Calculated properties

Within LDA, PbBr2 (space group P63mc) is found to have a unit cell volume of 195.9 Å³, a number of atoms in the cell of 6 and a volume per atom of 32.65 Å³.
AlB2-type YB2 (space group P6/mmm) was studied in PBEsol, where its cell volume (3 atoms) equals 35.47 Å³ and its volume per atom equals 11.82 Å³.
EuMg2Ag (space group Cmcm) was studied in r²SCAN, where its conventional cell volume (Z = 4) equals 407.7 Å³ and its volume per atom equals 25.48 Å³.
α-cristobalite AlPO$_4$ was studied in GAM, where its unit cell volume equals 365.8 Å³ and its number of atoms in the cell equals 24.